When 6H-ZnS (+3% uniaxial strain along [11-20], other dimensions held) is calculated with DFT (PBEsol), the calculated smallest direct gap is 1.942 eV. As measured, unstrained ZnS (6H, P63mc) has a band gap of 3.84 eV. We ran r2SCAN with spin–orbit coupling on C<sub>6</sub>H<sub>8</sub>Cl<sub>2</sub>N<sub>4</sub>S<sub>2</sub> (P2<sub>1</sub>/c) and found that its valence spin splitting is 0.00 meV, its valence spin splitting coefficient α is 0.00 eV Å, its conduction spin splitting is 0.00 meV and its conduction spin splitting coefficient α is 0.00 eV Å. We ran DFT (r2SCAN) on Mg14ZrMn (Amm2) and found that its largest spin moment within a sphere is 4.27 μB. When MnAl<sub>2</sub>PbO<sub>6</sub> (R3) is calculated with HISS (remark: not the ground state), the volume is 10.2 Å³/atom. When BaLaMnSnO6 (Cm) is calculated with hybrid DFT (HSE06), the sizes of the largest moments within atomic spheres (Mn) is 3.34 μB. When the (101) surface of Sr<sub>2</sub>Rh<sub>4</sub>Sn<sub>3</sub>Sb (P-4m2) (RhSb termination above RhSn and, on the other side, 2 Sr termination above RhSn) is calculated with DFT (r2SCAN), the mean surface energy is 1.08 J/m² and the mean tensile surface stress averaged over directions is 0.8 N/m. When BaCo<sub>3</sub>(CO<sub>3</sub>)<sub>4</sub> (R3) is calculated with r2SCAN+U, the quadrupole coupling size (Co) is 95.0 MHz and the highest NQR line (Co) is 20.3 MHz. We ran HSE06 with spin–orbit coupling on 1T-TiS<sub>2</sub> and found that its undoped carriers of each sign (300 K) is 3.8e+14 per cm³, its undoped carriers of each sign (600 K) is 3.4e+17 per cm³ and its undoped carriers of each sign (900 K) is 4.9e+18 per cm³.